Simulation summary

CdTeMoO6 (P-421m)
functional: rev-vdW-DF2
unit cell volume: 254.5 Å³
number of atoms in the cell: 18
volume per atom: 14.14 Å³

Sr2CaIrSe6 (P21/c)
functional: r2SCAN
unit cell volume: 536.4 Å³
number of formula units Z: 2
volume per atom: 26.82 Å³

MnSb4 (C2/m)
functional: r2SCAN+rVV10
unit cell volume (10 atoms): 285.1 Å³

Ta3NbW4 (Cmmm)
functional: r2SCAN+D3(BJ)-ATM
unit cell volume (16 atoms): 266.7 Å³
volume per atom: 16.67 Å³

orthorhombic perovskite MgGeO3
functional: MACE-MPA-0 (machine-learned potential)
unit cell volume: 190.4 Å³
number of formula units Z: 4
volume per atom: 9.522 Å³

β-brass (CuZn) (Pm-3m)
functional: PBEsol
unit cell volume (Z = 1): 24.64 Å³
volume per atom: 12.32 Å³

VMo2O8 (P-3m1)
functional: rev-vdW-DF2
unit cell volume: 163.5 Å³
number of formula units Z: 1
volume per atom: 14.87 Å³

HfO2 (Pca21)
functional: PW91
unit cell volume (Z = 4): 136.2 Å³